First-principles data

Q: What does LDA give for ordered Mg0.5Cd0.25Zn0.25O (P-4m2, no. 115) (+1% strain along [001], no Poisson relaxation)?
A: The calculated band gap E_g is 1.3 eV.